DFT results

formula  symmetry  method  result
Mo4 Nb1 Ti1  #35  DFT-HSE06  unit cell volume (Z = 2) 190.0 Å³
LaAl3O6  P3m1  MACE-MPA-0 (machine-learned potential)  unit-cell volume (10 atoms) 121.0 Å³